First-principles data

At the r2SCAN level, the lanthanum arsenide LaAs2 (I41/amd, No. 141) shows an energy above hull (E_hull) of 87 meV/atom, an atomisation energy per atom of 4.37 eV per atom, a density of states at the Fermi level of 0.29 per eV per atom, an unrenormalized Sommerfeld coefficient γ_0 of 2.07 mJ/(mol K²) and a crystallographic density D_x of 6.44 g/cm3. In experiments on LaAs2 (high-temperature LaAs2 type (above 750 C), C2/c), the density is 6.389 g/cm³ (B2/b setting, gamma = 135.16 deg, X-ray diffraction).
According to PBEsol+DMFT, the Ta-Nb-W compound TaNb4W (C2/m, No. 12) has a Sommerfeld constant of 18.084 mJ/(mol K²).
According to r2SCAN+rVV10, MnTeS (R-3m, No. 166) has an energy above hull (E_hull) of 165 meV/atom, an atomisation energy per atom of 3.58 eV per atom, a density of states at the Fermi level of 0.30 per eV per atom, an unrenormalized Sommerfeld coefficient γ_0 of 2.13 mJ/(mol K²), a crystallographic density D_x of 5.39 g/cm3 and a DFT+SOC formation energy of -0.570 eV per atom.
According to r2SCAN, LaCuAl3 (I4mm) has a vibrational entropy at 50 K of 11.0 J/(mol K), a vibrational entropy at 100 K of 42.5 J/(mol K), a vibrational entropy at 200 K of 102.5 J/(mol K), a vibrational entropy at 298 K of 146.0 J/(mol K), a vibrational entropy at 600 K of 229.0 J/(mol K) and a vibrational entropy at 1000 K of 292.0 J/(mol K).
According to r2SCAN, the vanadium molybdenum boride VMo2B2 (Cmmm, No. 65) has an energy above hull (E_hull) of 74 meV/atom, an atomisation energy per atom of 6.21 eV per atom, a density of states at the Fermi level of 0.42 per eV per atom, an unrenormalized Sommerfeld coefficient γ_0 of 4.95 mJ/(mol K²) and a crystallographic density D_x of 8.06 g/cm3.
According to r2SCAN, the Ca-Pt-Ga-Sn compound Ca2Pt3Ga4Sn (P-4m2, No. 115) has an energy above hull (E_hull) of 56 meV/atom, an atomisation energy per atom of 4.38 eV per atom, a density of states at the Fermi level of 0.42 per eV per atom, an unrenormalized Sommerfeld coefficient γ_0 of 9.9 mJ/(mol K²), a crystallographic density D_x of 9.00 g/cm3 and a DFT+SOC formation energy of -0.779 eV per atom.
According to r2SCAN, the Ca-Mg-Sn compound Ca3MgSn2 (Ibam, No. 72) has a vibrational entropy at 50 K of 30.0 J/(mol K), a vibrational entropy at 100 K of 88.2 J/(mol K), a vibrational entropy at 200 K of 174.6 J/(mol K), a vibrational entropy at 298 K of 231.0 J/(mol K), a vibrational entropy at 600 K of 333.0 J/(mol K) and a vibrational entropy at 1000 K of 409.2 J/(mol K).
According to r2SCAN, the Hf-Ti-Sn compound HfTi2Sn (P4/mmm, No. 123) has an energy above hull (E_hull) of 41 meV/atom, an atomisation energy per atom of 5.04 eV per atom, a density of states at the Fermi level of 0.96 per eV per atom, an unrenormalized Sommerfeld coefficient γ_0 of 9.08 mJ/(mol K²), a crystallographic density D_x of 8.48 g/cm3 and a DFT+SOC formation energy of -0.294 eV per atom.
According to r2SCAN, the Ni-Pt compound Ni3Pt (Cmmm, No. 65) has an energy above hull (E_hull) of 13 meV/atom, an atomisation energy per atom of 4.99 eV per atom, a density of states at the Fermi level of 1.22 per eV per atom, an unrenormalized Sommerfeld coefficient γ_0 of 11.48 mJ/(mol K²), a crystallographic density D_x of 12.97 g/cm3 and a DFT+SOC formation energy of -0.073 eV per atom.
According to r2SCAN+rVV10, a-Ga2O3-In2O3-ZnO (molar ratio 25.6:24.8:49.6) (remark: a learned potential made the glass) has a vibrational contribution to the entropy at room temperature of 2.62 k_B per atom and a zero-point vibrational energy of 63.0 meV/atom.
According to r2SCAN, the scandium manganese boride ScMnB4 (P6/mmm, No. 191) has an energy above hull (E_hull) of 72 meV/atom, an atomisation energy per atom of 5.97 eV per atom, a density of states at the Fermi level of 0.27 per eV per atom, an unrenormalized Sommerfeld coefficient γ_0 of 3.84 mJ/(mol K²) and a crystallographic density D_x of 4.50 g/cm3.
At the r2SCAN level, the Y-Au-In compound Y2AuIn3 (Pmm2, No. 25) shows an energy above hull (E_hull) of 61 meV/atom, an atomisation energy per atom of 3.81 eV per atom, a density of states at the Fermi level of 0.52 per eV per atom, an unrenormalized Sommerfeld coefficient γ_0 of 7.32 mJ/(mol K²), a crystallographic density D_x of 8.22 g/cm3 and a DFT+SOC formation energy of -0.679 eV per atom.
According to r2SCAN, Cu2Y2O2SeS (P4mm, No. 99) has a heat capacity at constant volume (50 K) of 56.0 J/(mol K), a heat capacity at constant volume (100 K) of 108.0 J/(mol K), a heat capacity at constant volume (200 K) of 156.8 J/(mol K), a heat capacity at constant volume (298 K) of 176.0 J/(mol K), a heat capacity at constant volume (600 K) of 192.8 J/(mol K) and a heat capacity at constant volume (1000 K) of 196.8 J/(mol K).
According to r2SCAN, the yttrium scandium oxide YScO3 (P63cm, No. 185) has a heat capacity at constant volume (50 K) of 9.5 J/(mol K), a heat capacity at constant volume (100 K) of 34.5 J/(mol K), a heat capacity at constant volume (200 K) of 76.5 J/(mol K), a heat capacity at constant volume (298 K) of 97.5 J/(mol K), a heat capacity at constant volume (600 K) of 116.5 J/(mol K) and a heat capacity at constant volume (1000 K) of 121.5 J/(mol K).
According to PBEsol+DMFT, the (100) surface of YNi2SiP (I4mm) (5.8 Å film) has a Sommerfeld constant of 7.110 mJ/(mol K²).
According to r2SCAN+rVV10, harmonic, at constant volume, the copper sulfide CuS2 (C2/m, No. 12) has an isochoric heat capacity at 298 K from r2SCAN harmonic lattice dynamics of 67.5 J/(mol K).
At the r2SCAN level, SrMg3Si2 (C2/m) shows an energy above hull (E_hull) of 52 meV/atom, an atomisation energy per atom of 3.00 eV per atom, a density of states at the Fermi level of 0.29 per eV per atom, an unrenormalized Sommerfeld coefficient γ_0 of 4.14 mJ/(mol K²) and a crystallographic density D_x of 2.63 g/cm3.
At the r2SCAN level, the titanium manganese silicide TiMn6Si6 (P6/mmm, No. 191) shows an energy above hull (E_hull) of 36 meV/atom, an atomisation energy per atom of 4.39 eV per atom, a density of states at the Fermi level of 0.30 per eV per atom, an unrenormalized Sommerfeld coefficient γ_0 of 9.2 mJ/(mol K²) and a crystallographic density D_x of 5.51 g/cm3.
At the r2SCAN level, the calcium copper sulfide CaCu3S3 (R-3, No. 148) shows an energy above hull (E_hull) of 33 meV/atom, an atomisation energy per atom of 4.09 eV per atom, a density of states at the Fermi level of 0.60 per eV per atom, an unrenormalized Sommerfeld coefficient γ_0 of 9.80 mJ/(mol K²) and a crystallographic density D_x of 4.34 g/cm3.
According to r2SCAN, Ti3CuZn2 (P4/mmm) has an energy above hull (E_hull) of 25 meV/atom, an atomisation energy per atom of 3.68 eV per atom, a density of states at the Fermi level of 0.56 per eV per atom, an unrenormalized Sommerfeld coefficient γ_0 of 7.98 mJ/(mol K²) and a crystallographic density D_x of 6.24 g/cm3.
According to r2SCAN+rVV10, Cs2TlCeSe4 (P2/m) has an energy above hull (E_hull) of 86 meV/atom, an atomisation energy per atom of 3.73 eV per atom, a density of states at the Fermi level of 0.83 per eV per atom, an unrenormalized Sommerfeld coefficient γ_0 of 15.76 mJ/(mol K²), a crystallographic density D_x of 5.73 g/cm3 and a DFT+SOC formation energy of -1.345 eV per atom.
According to r2SCAN, the Ca-Mg-Sn compound Ca2MgSn9 (P4/mmm, No. 123) has an energy above hull (E_hull) of 107 meV/atom, an atomisation energy per atom of 3.13 eV per atom, a density of states at the Fermi level of 0.34 per eV per atom, an unrenormalized Sommerfeld coefficient γ_0 of 9.6 mJ/(mol K²), a crystallographic density D_x of 6.18 g/cm3 and a DFT+SOC formation energy of -0.197 eV per atom.
According to PBEsol+DMFT, the tin niobium nitride Sn3NbN (Pm-3m, No. 221) has a Sommerfeld constant of 8.580 mJ/(mol K²).
At the r2SCAN level, the Sr-Mg-Ga compound SrMgGa (P4/nmm, No. 129) shows an energy above hull (E_hull) of 0.0 meV/atom, an atomisation energy per atom of 2.50 eV per atom, a density of states at the Fermi level of 0.55 per eV per atom, an unrenormalized Sommerfeld coefficient γ_0 of 3.87 mJ/(mol K²) and a crystallographic density D_x of 3.63 g/cm3.
At the PBEsol+DMFT level, CoPdNi (Imm2) (-1.6% biaxial strain in the (001) plane) shows a Sommerfeld constant of 89.25 mJ/(mol K²).
According to r2SCAN, harmonic, NiMn5N5 (C2/m) has a vibrational entropy S_vib at 298 K (r2SCAN) of 212 J/(mol K), a r2SCAN frequency of the highest-lying Γ phonon before the LO-TO correction of 580 cm^-1, a r²SCAN minimum phonon frequency (negative if imaginary, otherwise set to 0) of 0 cm^-1, a lowest Γ-point optical phonon frequency (r2SCAN, negative if imaginary) of 150 cm^-1, an average phonon frequency (r2SCAN) of 321 cm^-1 and a vibrational zero-point energy at the r²SCAN level of 59.8 meV/atom.
According to r2SCAN, MgMnMo2N4 (P2/c) has a heat capacity at constant volume (50 K) of 9.6 J/(mol K), a heat capacity at constant volume (100 K) of 41.6 J/(mol K), a heat capacity at constant volume (200 K) of 103.2 J/(mol K), a heat capacity at constant volume (298 K) of 141.6 J/(mol K), a heat capacity at constant volume (600 K) of 181.6 J/(mol K) and a heat capacity at constant volume (1000 K) of 192.8 J/(mol K).
At the r2SCAN level, FeNiAs6 (C2/m) shows an energy above hull (E_hull) of 0.0 meV/atom, an atomisation energy per atom of 3.52 eV per atom, a density of states at the Fermi level of 0.012 per eV per atom, an unrenormalized Sommerfeld coefficient γ_0 of 0.24 mJ/(mol K²) and a crystallographic density D_x of 6.69 g/cm3.
At the PBEsol+DMFT level, Y5ScRh3Pd3 (Imm2) shows a Sommerfeld constant of 16.54 mJ/(mol K²).
At the r2SCAN level, the Ti-Cr-Pd compound Ti3CrPd12 (P4/mmm, No. 123) shows an energy above hull (E_hull) of 0.0 meV/atom, an atomisation energy per atom of 4.71 eV per atom, a density of states at the Fermi level of 0.45 per eV per atom, an unrenormalized Sommerfeld coefficient γ_0 of 17.0 mJ/(mol K²) and a crystallographic density D_x of 10.33 g/cm3.
At the r2SCAN level, the indium fluoride InF2 (C2/m, No. 12) shows a vibrational entropy at 50 K of 10.5 J/(mol K), a vibrational entropy at 100 K of 28.8 J/(mol K), a vibrational entropy at 200 K of 62.4 J/(mol K), a vibrational entropy at 298 K of 87.6 J/(mol K), a vibrational entropy at 600 K of 136.5 J/(mol K) and a vibrational entropy at 1000 K of 174.0 J/(mol K).
According to r2SCAN, the La-Cu-Sn compound La2CuSn3 (Cm, No. 8) has an energy above hull (E_hull) of 94 meV/atom, an atomisation energy per atom of 4.22 eV per atom, a density of states at the Fermi level of 0.59 per eV per atom, an unrenormalized Sommerfeld coefficient γ_0 of 8.34 mJ/(mol K²), a crystallographic density D_x of 7.30 g/cm3 and a DFT+SOC formation energy of -0.633 eV per atom.